Simulation summary

At the DFT (r2SCAN) level, Mg$_{6}$Pt$_{2}$Au in No. 164 shows a theoretical E$_{g}$^SOC of 0.00 eV.

At the hybrid DFT (HSE06) level, Ag$_{5}$CuV$_{2}$O$_{8}$ in No. 1 shows a theoretical E$_{g}$^SOC of 1.85 eV.